Q: What does r2SCAN meta-GGA give for NbRhIr [Pnma]?
A: The V/N is 15.2 Å^3/atom.

Task: estimate the PBE+D3(BJ) result for NiCdO4 [Amm2].
Answer: V/N 10.8 Å^3/atom

Task: estimate the r2SCAN meta-GGA result for BaPbHgF6 [P3m1].
Answer: V/N 17.1 Å^3/atom

Q: What does r²SCAN+D4 give for Br2Cl [C2]?
A: The V/N is 31.4 Å^3/atom.